{"formula": "hexagonal GaCdGd", "sg": "#194", "xc": "SevenNet-l3i5 (machine-learned potential)", "unit-cell volume (6 atoms) [Å³]": 138.5}
{"formula": "orthorhombic AgB5S8", "sg": "#44", "xc": "r2SCAN", "unit-cell volume [Å³]": 415.5, "number of formula units Z": 2}
{"formula": "hexagonal Sc2CsRbTe4", "sg": "#187", "xc": "PET-MAD-S 1.6 (machine-learned potential)", "unit-cell volume [Å³]": 280.9, "number of formula units Z": 1}
{"formula": "BaNi2Sn", "sg": "P63/mmc", "xc": "r2SCAN", "unit-cell volume (Z = 2) [Å³]": 186.2, "volume per atom [Å³]": 23.28}
{"formula": "rhombohedral HgPSe2", "sg": "#166", "xc": "PBE", "unit-cell volume (hexagonal axes) [Å³]": 268.3, "number of atoms in the cell": 12, "volume per atom [Å³]": 22.36}
{"formula": "B2 rhodium aluminide", "xc": "HSE06", "unit-cell volume (Z = 1) [Å³]": 26.16}
{"formula": "trigonal GaIn2P2Sb", "sg": "#156", "xc": "LDA", "unit-cell volume (6 atoms) [Å³]": 154.9}
{"formula": "cubic Y2MgO4", "sg": "#227", "xc": "r2SCAN+D3(BJ)", "unit-cell volume [Å³]": 794.6, "number of atoms in the cell": 56, "volume per atom [Å³]": 14.19}
{"formula": "alpha-germanium(II) sulfide", "xc": "LDA", "unit-cell volume (Z = 4) [Å³]": 152.1}
{"formula": "triclinic Au5Si2Bi2", "sg": "#2", "xc": "r2SCAN", "unit-cell volume (Z = 1) [Å³]": 195.4, "volume per atom [Å³]": 21.71}
{"formula": "YCo3", "sg": "R-3m", "xc": "PBEsol", "unit-cell volume (hexagonal axes) [Å³]": 496.1, "number of formula units Z": 9}
{"formula": "tetragonal Ga8In7TiSb16", "sg": "#121", "xc": "r2SCAN+rVV10", "unit-cell volume [Å³]": 2001, "number of atoms in the cell": 64, "volume per atom [Å³]": 31.26}
{"formula": "rhombohedral VMnO3F3", "sg": "#146", "xc": "PBEsol", "unit-cell volume (hexagonal axes) [Å³]": 269.3, "number of atoms in the cell": 24, "volume per atom [Å³]": 11.22}
{"formula": "tetragonal zirconium trialuminide", "xc": "r2SCAN+rVV10", "unit-cell volume [Å³]": 274.4, "number of atoms in the cell": 16}
{"formula": "orthorhombic BaSeCl", "sg": "#71", "xc": "r2SCAN+rVV10", "unit-cell volume [Å³]": 399.8, "number of atoms in the cell": 12}
{"formula": "TlBiO2", "sg": "Pm", "xc": "r2SCAN", "unit-cell volume (12 atoms) [Å³]": 252.7, "volume per atom [Å³]": 21.06}
{"formula": "trigonal Al2InP2As", "sg": "#156", "xc": "r2SCAN", "unit-cell volume (Z = 2) [Å³]": 274.9, "volume per atom [Å³]": 22.91}
{"formula": "tetragonal PtIrW2", "sg": "#123", "xc": "r2SCAN", "unit-cell volume (4 atoms) [Å³]": 60.48}
{"formula": "monoclinic rubidium tellurite", "sg": "#12", "xc": "PBE0", "unit-cell volume (Z = 4) [Å³]": 577.0, "volume per atom [Å³]": 24.04}
{"formula": "rhombohedral Sn3NO4F3", "sg": "#146", "xc": "r2SCAN+rVV10", "unit-cell volume (hexagonal axes, 33 atoms) [Å³]": 546.1}
{"formula": "trigonal TaTiLaO6", "sg": "#149", "xc": "PBE", "unit-cell volume [Å³]": 123.9, "number of atoms in the cell": 9}
{"formula": "tetragonal PtCoFe2", "sg": "#123", "xc": "r2SCAN", "unit-cell volume (4 atoms) [Å³]": 51.64, "volume per atom [Å³]": 12.91}
{"formula": "GdFeO3-type VYO3", "xc": "HSE06", "unit-cell volume [Å³]": 223.8, "number of formula units Z": 4, "volume per atom [Å³]": 11.19}
{"formula": "3R-tantalum carbosulfide", "xc": "r2SCAN+D3(BJ)", "unit-cell volume (hexagonal axes) [Å³]": 237.2, "number of formula units Z": 3}
{"formula": "cubic WNiSrBaO6", "sg": "#216", "xc": "r2SCAN+U", "unit-cell volume [Å³]": 511.6, "number of atoms in the cell": 40, "volume per atom [Å³]": 12.79}
{"formula": "r-boron nitride", "xc": "rev-vdW-DF2", "unit-cell volume (hexagonal axes) [Å³]": 53.02, "number of formula units Z": 3}
{"formula": "CsScS2O8", "sg": "P-3m1", "xc": "r2SCAN+D3(BJ)-ATM", "unit-cell volume [Å³]": 202.3, "number of atoms in the cell": 12}
{"formula": "cubic barium titanium oxide", "xc": "LDA", "unit-cell volume (5 atoms) [Å³]": 61.15}
{"formula": "tetragonal Ga4InAuSe8", "sg": "#111", "xc": "BLYP", "unit-cell volume (14 atoms) [Å³]": 405.5, "volume per atom [Å³]": 28.96}
{"formula": "orthorhombic NiCeC2", "sg": "#38", "xc": "LDA", "unit-cell volume (Z = 2) [Å³]": 98.24}
{"formula": "tetragonal Ni4BSi", "sg": "#123", "xc": "r2SCAN", "unit-cell volume (Z = 1) [Å³]": 64.18, "volume per atom [Å³]": 10.70}
{"formula": "monoclinic Al3Li5Ca4", "sg": "#10", "xc": "r2SCAN+D3(BJ)", "unit-cell volume (Z = 1) [Å³]": 281.0}